Simulation summary

Task: estimate the r2SCAN result for intermetallic BaSr3Zn2 [P4mm, #99] (remark: metallic, and in good metals electrons carry most of the heat).
Answer: κel at 300 K from the Wiedemann–Franz relation 19 W m⁻¹ K⁻¹, Pugh's ductility index (B/G) 1.51, longitudinal wave speed cL 3.02 km s⁻¹, transverse speed of sound 1.79 km s⁻¹, average sound speed v_avg 1.98 km s⁻¹, characteristic Debye temperature Θ 174 K and amorphous limit of the lattice thermal conductivity 0.32 W m⁻¹ K⁻¹

Q: What does r²SCAN+rVV10 give for NaBiMgBr6 (sodium bismuth magnesium bromide) [P-31c, #163]?
A: The calculated SOC-corrected minimum direct gap is 2.86 eV.

Q: What does r²SCAN+rVV10 give for SrCaCdAsP [Cmc21]?
A: The VB1–VB2 splitting is 0.00 eV.

Q: What does r²SCAN+rVV10 give for SbF5 [C2/c, #15] (at a temperature of 300 K)?
A: The phonon frequency below which 50% of the heat is carried for a grain size of 100 nm is 70 cm^-1 and the phonon frequency below which 90% of the heat is carried for a grain size of 100 nm is 284 cm^-1.

Q: What does r2SCAN give for ZrLaSbO6 [P312, #149]?
A: The mass-specific isochoric heat capacity at 298 K is 0.386 kJ/(kg K).

Q: What does r2SCAN give for intermetallic CeCoCd [Cmcm, #63]?
A: The 4d-projected electron count per Cd site in the occupied bands is 9.9 and the centroid of the occupied Cd 4d PDOS (EF = 0) is -9.14 eV.

Q: What does PBEsol give for intermetallic HfZr2TiHg4 [P4/mmm, #123]?
A: The calculated band gap is 0.00 eV.

Task: estimate the r2SCAN result for intermetallic LaIrZn3 [Cmcm, #63].
Answer: zz component of the La electric-field-gradient tensor in its principal axis system 8.74 ×10²¹ V/m², size of the La NMR quadrupolar coupling CQ 43.5 MHz and highest ν_NQR(La) 8.37 MHz

Task: estimate the PBEsol result for Ti2Cr2C3 [C2/m].
Answer: ΔEf -0.60 eV/atom

Task: estimate the LAK result for Ti3SeTe5 [P3m1].
Answer: average DOS within approximately ±0.2 eV of the Fermi level 0.392 states/eV per atom

Q: What does HSE06 give for a F atom occupying a S lattice site in CaS2C2N2 [C2/c, #15]?
A: The (−/+) thermodynamic transition level above the valence band edge is 1.00 eV and the (−/+) thermodynamic transition level below the conduction band edge is 3.59 eV.

Task: estimate the r²SCAN + SOC result for Tb2O2Te [I4/mmm, #139].
Answer: S_undoped(900 K) with DOS scattering 369 μV/K

Q: What does r²SCAN+rVV10 give for C4H14CoN2O6P2 [C2/c, #15]?
A: The formation energy relative to the convex hull is 126 meV/atom, the cohesive energy is 4.30 eV/atom and the D_calc is 1.92 g cm⁻³.

Q: What does PBEsol give for IrF4 (iridium fluoride) [Fdd2, #43] (ε_biax = -0.5% in the (100) plane)?
A: The average DOS within approximately ±0.2 eV of the Fermi level is 0.698 states/eV per atom, the DOS spin polarization near EF is -89.40 %, the largest local magnetic moment (spin contribution) is 0.657 μB, the E(ε) − E(0) is 0.280 meV/atom and the mean in-plane stress (negative in compression) is -0.227 GPa.

Task: estimate the r2SCAN result for TmCoSi2 (thulium cobalt silicide) [Cmcm, #63].
Answer: stiffness matrix element C44 81.3 GPa, stiffness matrix element C55 51.7 GPa and stiffness matrix element C66 65.2 GPa

Task: estimate the r2SCAN result for TiGeSb [P4/nmm, #129].
Answer: size of the Ge NMR quadrupolar coupling CQ 63.4 MHz, highest ν_NQR(Ge) 10.6 MHz, zz component of the Sb electric-field-gradient tensor in its principal axis system 7.41 ×10²¹ V/m², electric field gradient asymmetry η at the antimony nucleus 0.00, size of the Sb NMR quadrupolar coupling CQ 97.3 MHz and highest ν_NQR(Sb) 29.2 MHz

Q: What does r²SCAN+rVV10 give for C7H7BO3 [C2/c, #15]?
A: The formation energy relative to the convex hull is 212 meV/atom, the cohesive energy is 5.23 eV/atom and the D_calc is 1.48 g cm⁻³.

Task: estimate the an optimally tuned hybrid (PBE-based) result for BaAg2O2 [I41/amd].
Answer: optimally tuned αSR 18.7 % and spread Ω of the Wannier function used in the optimal tuning 1.42 Å²

Q: What does r2SCAN give for Ti8MnGe2 (titanium manganese germanide) [Immm, #71]?
A: The compression modulus is 123 GPa.

Task: estimate the r2SCAN result for intermetallic Pt2AgZn3 [P4/mmm, #123].
Answer: imaginary dielectric function ε2 (interband only) at 0.5 eV 48, imaginary dielectric function ε2 (interband only) at 0.75 eV 29, imaginary dielectric function ε2 (interband only) at 1 eV 27, imaginary dielectric function ε2 (interband only) at 1.25 eV 21, imaginary dielectric function ε2 (interband only) at 1.5 eV 15 and imaginary dielectric function ε2 (interband only) at 2 eV 11

Q: What does r²SCAN with HSE06 band edges give for Ir2Si/CdSe(0001) (remark: this method failed its lab check)?
A: The Ec − EF at the interface is 0.50 eV and the EF − Ev at the interface is 0.91 eV.

Task: estimate the r²SCAN+U+rVV10 result for MgMn5I12 (magnesium manganese iodide) [C2/m, #12].
Answer: zz component of the Mg electric-field-gradient tensor in its principal axis system 0.00 ×10²¹ V/m²

Q: What does r²SCAN+rVV10 give for MoWSeS3 [P3m1, #156]?
A: The Pugh's ductility index (B/G) is 1.42, the longitudinal wave speed cL is 4.06 km s⁻¹, the transverse speed of sound is 2.45 km s⁻¹, the average sound speed v_avg is 2.71 km s⁻¹, the characteristic Debye temperature Θ is 304 K and the amorphous limit of the lattice thermal conductivity is 0.71 W m⁻¹ K⁻¹.

Task: estimate the rMS-RPBEl result for SrMg5Sb4 (strontium magnesium antimonide) [P-3m1, #164].
Answer: ΔEf -0.56 eV/atom

Task: estimate the r2SCAN result for Mn2Co4Zn3 [P-3m1].
Answer: average QTAIM atomic volume of Mn 11.2 Å^3, average QTAIM atomic volume of Co 12.5 Å^3 and average QTAIM atomic volume of Zn 11.9 Å^3

Task: estimate the HSE06 result for Hg5Ga2Te8 (mercury gallium telluride) [I-4m2, #119].
Answer: calculated minimum vertical gap between the valence and conduction bands 0.81 eV

Task: estimate the PBEsol result for a neutral vacant Te site (next to 6 Ca) in BaCa4Te5 (barium calcium telluride) [C2/m, #12] (cell size N_atoms = 30) (remark: doubtful: the moment doesn't fit the electron count, so bands are partly filled on this k-mesh).
Answer: total magnetic moment per cell 0.996 μB and largest local magnetic moment (spin contribution) 0.019 μB

Task: estimate the r2SCAN result for low-temperature phase BiMn.
Answer: ρ × λ (worst axis) 17.2 ×10⁻¹⁶ Ω m² and current spin polarisation P 83 %

Task: estimate the r²SCAN+rVV10 shifted to the HSE06 gap result for K3TlCl4 (potassium thallium chloride) [I4/mmm, #139].
Answer: long-wavelength refractive index 1.71, high-frequency relative permittivity 2.92, 589 nm refractive index 1.75, long-wavelength Δn 0.028, double refraction for 589 nm light 0.037 and νd 25

Task: estimate the r2SCAN result for intermetallic Sc3Pt2Ag3 [P-62m, #189].
Answer: V/N 18.9 Å^3/atom

Q: What does r2SCAN give for intermetallic Mn2Fe [P-62m, #189]?
A: The energy width ΔE of the hyperbolic window is 0.00 eV and the mean imaginary dielectric constant ε₂ due to interband transitions at wavelengths of 800 to 2500 nm is 23.

Task: estimate the r2SCAN result for an Al atom occupying a Zn lattice site next to a vacant Ga site in InGaZnO4 (indium gallium zinc oxide) [P2/m, #10] (ordered alloy structure) (remark: the host may rearrange around Al_Zn–v_Ga(+1); Al_Zn–v_Ga(-2) can rearrange into a lower defect; Al_Zn–v_Ga can rearrange into a lower defect).
Answer: (2−/+) thermodynamic transition level above the valence band edge 0.43 eV